DFT results

Q: What does r2SCAN give for Pd2ZrAl (space group R-3m)?
A: The wavelength (dip in reflectance) is 390 nm and the reflectance (dip in reflectance) is 35 %.

Q: What does r2SCAN give for HoRu4B4 (space group I41/acd)?
A: The nearest neighbours (B–B) is 1.79 Å, the nearest neighbours (Ru–B) is 2.12 Å and the nearest neighbours (Ho–Ru) is 2.90 Å.

Task: estimate the r²SCAN with spin–orbit coupling result for Zr2MnAu (space group P4/mmm).
Answer: orbital moments (spins along c, Au) 0.003 μB and orbital moments (spins along a, Zr) -0.008 μB

Task: estimate the r2SCAN result for PaCuGe (space group P-6m2).
Answer: resistivity times mean free path along worst axis 107 ×10⁻¹⁶ Ω m²

Q: What does r2SCAN give for SrAu2GaSn (space group I-4m2)?
A: The energy of formation is -0.6 eV/atom.

Q: What does r²SCAN with spin–orbit coupling give for holes in Ca5As4 (space group Cmce) (remark: The undoped crystal's own electrons and holes change the coefficient by 10 μV/K or more up to 10¹⁹ per cm³ at 600 K and up to 10²⁰ at 900 K, and the second set's often at heavier doping and lower temperature too. Those values, of which some even have their sign reversed, hang on the gap, and on giving electrons and holes the same relaxation time. r2SCAN usually makes a gap too narrow. HSE06 gives these bands a gap of 0.80 eV)?
A: The highest power factor over relaxation time (300 K) is 4.6 ×10¹⁰ W/(m K² s), the highest power factor over relaxation time (600 K) is 11 ×10¹⁰ W/(m K² s) and the highest power factor over relaxation time (900 K) is 16 ×10¹⁰ W/(m K² s).

Q: What does r2SCAN give for Ca2Au7Ga2 (space group C2/m)?
A: The plasma frequency is 5.17 eV, the rms Fermi velocity is 7.83 ×10⁵ m/s, the resistivity times mean free path is 15.5 ×10⁻¹⁶ Ω m², the lowest plasma frequency is 3.70 eV, the highest plasma frequency is 5.97 eV and the resistivity times mean free path along best axis is 12.2 ×10⁻¹⁶ Ω m².

Q: What does r2SCAN give for Pd8SiAs2 (space group C2/m)?
A: The resistivity times mean free path along worst axis is 22.2 ×10⁻¹⁶ Ω m².

Task: estimate the PBEsol result for CaPt3B (space group P4mm) (using the LaPt3B cell parameters).
Answer: density of states within about 0.2 eV of the Fermi level 0.357 states/eV per atom, Drude plasma energy (mean over directions) 4.532 eV, Drude plasma energy (in the basal plane) 4.404 eV, Drude plasma energy (along c) 4.777 eV, resistivity times mean free path, ρλ (mean over directions) 15.12 10⁻¹⁶ Ω m² and resistivity times mean free path, ρλ (in the basal plane) 16.88 10⁻¹⁶ Ω m²

Task: estimate the r²SCAN shifted to the HSE06 gap result for CaZnH4 (space group Cmcm).
Answer: onset of direct absorption at 1 per μm 4.55 eV, calculated onset above band gap 0.44 eV, onset of direct absorption at 10 per μm 5.05 eV, direct absorption at 589 nm 0.00 per μm and efficiency of an ideal solar cell 0.5 μm thick by direct absorption 0.0 %

Q: What does r2SCAN give for ordered Cu3In0.5Al0.5 (space group Pmm2)?
A: The states at the Fermi level per eV per atom of its element (Cu 3d) is 0.10, the states at the Fermi level per eV per atom of its element (In 5s) is 0.10, the states at the Fermi level per eV per atom of its element (In 5p) is 0.45 and the states at the Fermi level per eV per atom of its element (Al 3p) is 0.47.

Task: estimate the r2SCAN result for a neutral O vacancy in BaGeO3 (space group P212121) (site 4a at 0.24 0.62 0.68, O-rich).
Answer: unrelaxed formation energy 4.10 eV and change of net moment 0.0 μB

Q: What does r2SCAN give for Ir2ZrGe (space group Cmcm)?
A: The states at the Fermi level is 0.62 per eV per atom.

Task: estimate the rVV10 result for a sheet of C2N2H5Cl (space group Cmc21) (3 layers).
Answer: cleavage energy 0.4 J/m2

Task: estimate the r²SCAN+rVV10 result for Ba2AgSi (space group R3m) (remark: metallic, and in good metals electrons carry most of the heat).
Answer: Debye temperature 128 K and minimum lattice thermal conductivity 0.24 W/(m K)

Q: What does HSE06 give for Lu2PdAg (space group P4/mmm) (uniaxially strained by +0.5% along [110])?
A: The energy relative to the unstrained cell is 0.101 meV/atom and the uniaxial stress, positive in tension is 0.467 GPa.

Q: What does PBEsol+DMFT at 600 K give for Sr7Sc2Ti4V2Sb2O17 (space group I4/mmm) (double counting: following, bands: pbesol, kelvin: 600)?
A: The magnetic ions' share of the states at the poorer edge of the gap by DMFT, taken as 0 if there is no gap or a wide band sets it is 0.00 %.

Q: What does HSE06 give for Li4GaTaO6 (space group C2)?
A: The calculated band gap is 5.8 eV.

Measurements on Y2Si2O7 (phase not stated) find a refractive index of 1.744 (at 589 nm, greatest principal value).
Task: estimate the HSE06+BSE result for beta-yttrium pyrosilicate.
Answer: binding energy of the lowest direct exciton 0.801 eV and refractive index at 589 nm with excitons 1.764

Q: What does r2SCAN give for a (210) slab of BeRh2O4 (space group Pnma)?
A: The surface energy is 2.2 J/m2.

Q: What does r²SCAN shifted to the HSE06 gap with spin–orbit coupling give for CsRbCdPb (space group P21/m)?
A: The refractive index at long wavelengths is 3.40, the electronic permittivity is 11.5, the refractive index at 589 nm is 3.22, the birefringence at long wavelengths is 0.724, the birefringence at 589 nm is 1.236 and the onset of direct absorption at 1 per μm is 0.76 eV.

Q: What does r2SCAN give for Ag2Ga5 (space group R-3m)?
A: The electrons per atom (filled shells, Ag 4d) is 9.8, the band centre from the Fermi level (filled shells, Ag 4d) is -5.23 eV, the electrons per atom (filled shells, Ga 4s) is 1.3, the band centre from the Fermi level (filled shells, Ga 4s) is -5.39 eV, the electrons per atom (filled shells, Ga 4p) is 1.9 and the band centre from the Fermi level (filled shells, Ga 4p) is -4.26 eV.

Q: What does HSE06+D3 give for C8H18N2Te4 (space group C2/m)?
A: The density is 2.428 g/cm³, the mean distance to the nearest neighbour is 1.227 Å, the lattice constant a is 15.46 Å, the lattice constant b is 7.742 Å, the lattice constant c is 7.462 Å and the β of the conventional cell is 92.40 °.

Task: estimate the r2SCAN result for Mg5Zn2 (space group C2/c).
Answer: field gradient Vzz (Zn) -2.73 ×10²¹ V/m², field gradient's asymmetry (Zn) 0.32, quadrupole coupling size (Zn) 8.04 MHz and highest NQR line (Zn) 2.37 MHz

Q: What does r²SCAN+rVV10 give for NaTlBa2Br6 (space group R3)?
A: The electrons per atom (filled shells, Tl 6s) is 2.0, the band centre from the valence band top (filled shells, Tl 6s) is -3.17 eV, the electrons per atom (filled shells, Tl 6p) is 0.9, the electrons per atom (filled shells, Ba 5p) is 6.0, the band centre from the valence band top (filled shells, Ba 5p) is -11.66 eV and the electrons per atom (filled shells, Br 4p) is 5.7.

Task: estimate the SOGGA result for a (100) film of TiAu (around 14 angstroms thick, outermost gold swapped out for copper).
Answer: net moment 0.4 μB/atom

Task: estimate the r²SCAN+rVV10 result for BaLa2S4 (space group I-42d) (temp. 600 K).
Answer: median free path (heat carriers) 14 nm, median speed (heat carriers) 2.3 km/s and median lifetime (heat carriers) 5.2 ps

Q: What does r2SCAN give for Na5Cm4Si4O17 (space group I-4)?
A: The sizes of spin moments (with spin-orbit coupling, Cm) is 6.06 μB and the net spin moment (with spin-orbit coupling) is 26.30 μB per formula unit.

Q: What does r2SCAN give for spinel cadmium indium sulfide?
A: The mean on site force constant (Cd) is 86 N/m, the mean on site force constant (In) is 122 N/m and the mean on site force constant (S) is 121 N/m.

Q: What does r²SCAN+rVV10 give for CsNaB2Br8 (space group P-3)?
A: The electron density of states mass is 3.0 m_e, the effective density of conduction states at 300 K is 1.3e+20 per cm³, the distance to the next conduction band is 0.00 eV, the hole mass is 5.9 m_e, the hole density of states mass is 9.6 m_e and the effective density of valence states at 300 K is 7.5e+20 per cm³.

Q: What does MACE-MPA-0 (machine-learned potential) give for Ti2ReIr2CoAl2 (space group P-4m2)?
A: The volume is 14 Å³/atom.

Task: estimate the r2SCAN result for BaMgAu2Al2 (space group P-3m1).
Answer: mean Bader charge (Ba) 1.30 e, mean Bader charge (Mg) 1.60 e, mean Bader charge (Au) -2.62 e and mean Bader charge (Al) 1.17 e